First-principles data

[r²SCAN] CsPd2Pb2 (I4/mmm): cell volume = 313.3 Å³, number of atoms in the cell = 10
[PET-OMAD-S (machine-learned potential)] bismuth oxysulphide (Bi2O2S) (Pnnm): unit cell volume = 174.1 Å³, number of formula units Z = 2
[r²SCAN] KHgBi (P63/mmc): cell volume (6 atoms) = 222.5 Å³
[GGA-PBEsol] TaPd5Ag2 (Fmmm): volume of the unit cell (32 atoms) = 488.8 Å³